Simulation summary

Q: What does PET-OMat-S (machine-learned potential) give for La6CoSn2 in P-62m?
A: The unit cell volume is 277.6 Å³, the number of formula units Z is 1 and the volume per atom is 30.84 Å³.

Q: What does r²SCAN give for rhombohedral Mo2Hf3C4 in R-3m?
A: The unit cell volume (hexagonal axes, Z = 3) is 335.3 Å³.